| crystal | space group | method | result |
|---|---|---|---|
| Ni2CaSrSi2 | No. 99 | GGA-PBEsol | conventional cell volume 116.0 Å³; number of formula units Z 1 |
| CeFeSb2 | C2/m | r2SCAN meta-GGA | conventional cell volume 396.0 Å³; number of atoms in the cell 16 |
| BaZnBe2O4 | P-62c | HSE06 hybrid DFT | conventional cell volume 192.5 Å³; number of atoms in the cell 16 |
| Zn3BeS4 | No. 156 | GGA-PBE | conventional cell volume (8 atoms) 150.3 Å³ |
| W2C | R-3m | GAM | conventional cell volume (hexagonal axes, 9 atoms) 109.1 Å³; volume per atom 12.12 Å³ |
| MnSr2Br6 | No. 14 | r²SCAN+U+rVV10 | conventional cell volume 530.8 Å³; number of formula units Z 2 |
| Sb6SeTe8 | P3m1 | rev-vdW-DF2 | conventional cell volume 479.6 Å³; number of atoms in the cell 15; volume per atom 31.97 Å³ |
| hexagonal tungsten mononitride | No. 187 | PBEsol+SOC | conventional cell volume (Z = 1) 20.09 Å³; volume per atom 10.05 Å³ |
| Tl2CsAtF2 | No. 11 | r²SCAN+rVV10 | conventional cell volume 367.3 Å³; number of formula units Z 2 |
| CuPtBa2 | No. 11 | DFT-LDA | conventional cell volume (Z = 2) 223.2 Å³ |
| GeSnC | No. 156 | PET-MAD-S 1.6 (machine-learned potential) | conventional cell volume 126.3 Å³; number of atoms in the cell 6 |
| Ni2InGa | Pmm2 | r2SCAN meta-GGA | conventional cell volume (12 atoms) 184.3 Å³; volume per atom 15.36 Å³ |
| Hg2SeS | P-4m2 | PBEsol+D3(BJ) | conventional cell volume 105.9 Å³; number of atoms in the cell 4; volume per atom 26.49 Å³ |
| Ni2RhPdAsP | No. 99 | DFT-LDA | conventional cell volume 74.65 Å³; number of atoms in the cell 6 |
| AlIn3P2AsSb | P1 | r2SCAN meta-GGA | conventional cell volume (8 atoms) 216.3 Å³ |
| dhcp Al | P63/mmc | r2SCAN meta-GGA | conventional cell volume (4 atoms) 63.70 Å³ |
| Pd2ZrBaSb2 | No. 164 | PET-OMat-S (machine-learned potential) | conventional cell volume (6 atoms) 151.4 Å³ |
| BiHF6 | No. 4 | r²SCAN+rVV10 | conventional cell volume 206.4 Å³; number of formula units Z 2; volume per atom 12.90 Å³ |
| RhLiSi4 | No. 140 | r2SCAN meta-GGA | conventional cell volume 332.2 Å³; number of atoms in the cell 24; volume per atom 13.84 Å³ |
| NaGaSeTe | R3m | PBE+D3(BJ) | conventional cell volume (hexagonal axes) 326.2 Å³; number of atoms in the cell 12 |
| Bi2CN2O2 | No. 164 | vdW-DF-C09 | conventional cell volume (7 atoms) 110.9 Å³ |
| La2Se2S | No. 166 | SCAN+rVV10 | conventional cell volume (hexagonal axes, Z = 3) 476.5 Å³ |
| Ru6ZrHf2Sc3 | No. 71 | PET-OMat-S (machine-learned potential) | conventional cell volume (24 atoms) 403.2 Å³; volume per atom 16.80 Å³ |
| IrYP2 | No. 119 | TM | conventional cell volume (8 atoms) 142.5 Å³; volume per atom 17.81 Å³ |
| AlGaInLuO6 | No. 8 | PET-OMAD-S (machine-learned potential) | conventional cell volume 225.2 Å³; number of formula units Z 2 |
| SnCaAu2S3Te | No. 8 | GGA-PBEsol | conventional cell volume (16 atoms) 410.4 Å³; volume per atom 25.65 Å³ |
| UMnBa2Te6 | No. 87 | r²SCAN+rVV10 | conventional cell volume 696.4 Å³; number of atoms in the cell 20; volume per atom 34.82 Å³ |
| Sn3Fe2La9 | No. 164 | GGA-PBEsol | conventional cell volume (Z = 1) 401.6 Å³ |
| MoCo3 | R-3m | r2SCAN meta-GGA | conventional cell volume (hexagonal axes, Z = 9) 407.5 Å³; volume per atom 11.32 Å³ |
| InVF3 | No. 221 | DFT-LDA | conventional cell volume (5 atoms) 66.84 Å³; volume per atom 13.37 Å³ |
| Cu2HgSnS4 | I-42m | PET-OMat-S (machine-learned potential) | conventional cell volume (Z = 2) 350.0 Å³; volume per atom 21.88 Å³ |
| La5Si3 | No. 140 | HSE06 hybrid DFT | conventional cell volume (Z = 4) 903.0 Å³ |